First-principles data

Formula; Symmetry; Case; Functional; Result; experiment
cubic KNiGa8; Fm-3m; -; r2SCAN; net magnetization 0.00 μB/atom; -
Na3YF6; R3; -; r2SCAN; volume 14.4 Å³ per atom; -
In4PAs2Sb; Amm2; -; SevenNet-l3i5+D3(BJ) (machine-learned potential); incompressibility 49 GPa; -
orthorhombic LiCaH3; Imma; -; r2SCAN; formation energy from the elements -0.57 eV atom⁻¹; -
monoclinic Tl2CO3; C2/m; -; HSE06; computed direct band gap 4.02 eV; -
cubic InP; F-43m; (111) biaxial strain, ε = +0.75%; PBEsol; computed bandgap 0.45 eV; unstrained InP (sphalerite, F-43m): band gap 1.35 eV (at Γ)
tetragonal B5P; P4mm; -; r2SCAN; "ρ 1.77 g/cc; cohesion energy 5.63 eV atom⁻¹"; -
trigonal Zr13Rh7; P3m1; -; r2SCAN; "ρ 7.85 g/cc; E_hull (compound itself excluded from the hull) 42 meV per atom; cohesion energy 6.18 eV atom⁻¹; density of states at the Fermi energy 1.00 per eV per atom"; -